Computed values

natisite-type Na$_2$TiGeO$_5$, n-type conduction / r²SCAN + SOC / maximum PF/τ at 300 K 13 ×10¹⁰ W/(m K² s) / maximum PF/τ at 600 K 15 ×10¹⁰ W/(m K² s) / maximum PF/τ at 900 K 13 ×10¹⁰ W/(m K² s)
Sn6SiO8 [P63mc], holes / HSE06 + SOC / maximum PF/τ at 300 K 15 ×10¹⁰ W/(m K² s) / maximum PF/τ at 600 K 15 ×10¹⁰ W/(m K² s) / maximum PF/τ at 900 K 15 ×10¹⁰ W/(m K² s)
LuCuO$_2$ [R$\bar{3}$m], n-type conduction / HSE06 + SOC / maximum PF/τ at 300 K 14 ×10¹⁰ W/(m K² s) / maximum PF/τ at 600 K 41 ×10¹⁰ W/(m K² s) / maximum PF/τ at 900 K 71 ×10¹⁰ W/(m K² s)
KNaMoO2F4 [P4/nmm], holes / HSE06 + SOC (remark: The holes are so heavy that they may hop rather than move in bands, which the calculation assumes) / maximum PF/τ at 300 K 9.7 ×10¹⁰ W/(m K² s) / maximum PF/τ at 600 K 9.4 ×10¹⁰ W/(m K² s) / maximum PF/τ at 900 K 8.6 ×10¹⁰ W/(m K² s)
magnesium metagermanate [P2$_1$/m], n-type conduction / r²SCAN + SOC / maximum PF/τ at 300 K 2.6 ×10¹⁰ W/(m K² s) / maximum PF/τ at 600 K 7.3 ×10¹⁰ W/(m K² s) / maximum PF/τ at 900 K 13 ×10¹⁰ W/(m K² s)
ditantalum pentoxide [Pmmn], n-type conduction / r²SCAN + SOC / maximum PF/τ at 300 K 12 ×10¹⁰ W/(m K² s) / maximum PF/τ at 600 K 34 ×10¹⁰ W/(m K² s) / maximum PF/τ at 900 K 60 ×10¹⁰ W/(m K² s)
ordered Mg$_{0.5}$Hg$_{0.5}$SnAs$_2$ [I$\bar{4}$], n-type conduction / r²SCAN + SOC (remark: The undoped crystal's own electrons and holes change the coefficient by 10 μV/K or more up to 10¹⁸ per cm³ at 600 K and up to 10¹⁸ at 900 K, and the second set's often at heavier doping and lower temperature too. Those values hang on the gap, and on giving electrons and holes the same relaxation time. r2SCAN usually makes a gap too narrow. HSE06 gives these bands a gap of 0.41 eV) / peak relaxation-time-normalized power factor at 300 K with S at least 100 μV K⁻¹ in absolute value 0.44 ×10¹⁰ W/(m K² s) / peak relaxation-time-normalized power factor at 600 K with S at least 100 μV K⁻¹ in absolute value 1.5 ×10¹⁰ W/(m K² s) / peak relaxation-time-normalized power factor at 900 K with S at least 100 μV K⁻¹ in absolute value 3.1 ×10¹⁰ W/(m K² s)
BaErCuS3 [Cmcm], holes / r²SCAN + SOC / peak relaxation-time-normalized power factor at 300 K with S at least 100 μV K⁻¹ in absolute value 7.2 ×10¹⁰ W/(m K² s)